Sb<sub>2</sub>Se (space group P2<sub>1</sub>/m, #11) / r²SCAN+rVV10 / occupation n_5s per Sb atom 1.8 / barycentre of the filled part of the Sb 5s band referenced to the Fermi energy -9.27 eV / occupation n_5p per Sb atom 3.0 / barycentre of the filled part of the Sb 5p band referenced to the Fermi energy -3.63 eV / occupation n_4p per Se atom 4.4 / barycentre of the filled part of the Se 4p band referenced to the Fermi energy -3.17 eV
La<sub>3</sub>RuGe<sub>2</sub> (space group Pnma, #62) / r²SCAN / occupation n_4s per Ge atom 1.4 / barycentre of the filled part of the Ge 4s band referenced to the Fermi energy -7.98 eV / occupation n_4p per Ge atom 2.9 / barycentre of the filled part of the Ge 4p band referenced to the Fermi energy -1.81 eV
Ni<sub>8</sub>RhPt<sub>2</sub> (space group C2/m, #12) / r²SCAN / occupation n_3d per Ni atom 8.8 / barycentre of the filled part of the Ni 3d band referenced to the Fermi energy -2.25 eV / occupation n_4d per Rh atom 8.4 / barycentre of the filled part of the Rh 4d band referenced to the Fermi energy -3.15 eV / occupation n_5d per Pt atom 9.0 / barycentre of the filled part of the Pt 5d band referenced to the Fermi energy -3.99 eV
YIn<sub>2</sub> (space group P6/mmm, #191) / r²SCAN / occupation n_4d per Y atom 2.2 / barycentre of the filled part of the Y 4d band referenced to the Fermi energy -1.99 eV / occupation n_5s per In atom 1.0 / barycentre of the filled part of the In 5s band referenced to the Fermi energy -6.38 eV / occupation n_5p per In atom 2.2 / barycentre of the filled part of the In 5p band referenced to the Fermi energy -3.07 eV
BaAg<sub>2</sub>GeTeS<sub>3</sub> (space group P1, #1) / r²SCAN+rVV10 / occupation n_4p per Ge atom 2.3 / occupation n_5s per Te atom 1.8 / barycentre of the filled part of the Te 5s band referenced to the valence band edge E<sub>v</sub> -11.50 eV / occupation n_5p per Te atom 4.7 / barycentre of the filled part of the Te 5p band referenced to the valence band edge E<sub>v</sub> -2.97 eV / occupation n_3p per S atom 4.9
FrBiHgTe<sub>3</sub> (space group Cmcm, #63) / r²SCAN+rVV10 / occupation n_6s per Bi atom 2.0 / barycentre of the filled part of the Bi 6s band referenced to the valence band edge E<sub>v</sub> -10.40 eV / occupation n_6p per Bi atom 2.5 / occupation n_5d per Hg atom 10 / barycentre of the filled part of the Hg 5d band referenced to the valence band edge E<sub>v</sub> -6.47 eV / occupation n_5s per Te atom 1.9
Li<sub>2</sub>AgNpO<sub>6</sub> (space group C2/m, #12) / r²SCAN / occupation n_2p per O atom 4.6 / barycentre of the filled part of the O 2p band referenced to the valence band edge E<sub>v</sub> -2.44 eV
Ca<sub>3</sub>Zn<sub>2</sub>Bi<sub>4</sub> (space group C2/m, #12) / r²SCAN+rVV10 / occupation n_3d per Zn atom 10 / barycentre of the filled part of the Zn 3d band referenced to the Fermi energy -7.44 eV / occupation n_6s per Bi atom 1.9 / barycentre of the filled part of the Bi 6s band referenced to the Fermi energy -10.93 eV / occupation n_6p per Bi atom 4.4 / barycentre of the filled part of the Bi 6p band referenced to the Fermi energy -2.30 eV
La<sub>2</sub>MnAgAs<sub>2</sub>O<sub>2</sub> (space group P-4m2, #115) / r²SCAN / occupation n_2p per O atom 4.7 / barycentre of the filled part of the O 2p band referenced to the Fermi energy -3.64 eV
In2WO6 (space group P212121) / r²SCAN / occupation n_5s per In atom 0.5 / barycentre of the filled part of the In 5s band referenced to the valence band edge E<sub>v</sub> -4.82 eV / occupation n_5p per In atom 0.7 / barycentre of the filled part of the In 5p band referenced to the valence band edge E<sub>v</sub> -3.26 eV / occupation n_5d per W atom 3.0 / barycentre of the filled part of the W 5d band referenced to the valence band edge E<sub>v</sub> -4.07 eV
Cs<sub>2</sub>H<sub>2</sub>Cl<sub>3</sub>F (space group Fmm2, #42) / r²SCAN+rVV10 / occupation n_2p per F atom 5.6 / barycentre of the filled part of the F 2p band referenced to the valence band edge E<sub>v</sub> -4.10 eV
Sn<sub>2</sub>O(CN<sub>2</sub>) (space group Pccn, #56) / r²SCAN / occupation n_2p per O atom 5.0 / barycentre of the filled part of the O 2p band referenced to the valence band edge E<sub>v</sub> -4.43 eV / occupation n_2p per N atom 4.0 / barycentre of the filled part of the N 2p band referenced to the valence band edge E<sub>v</sub> -4.80 eV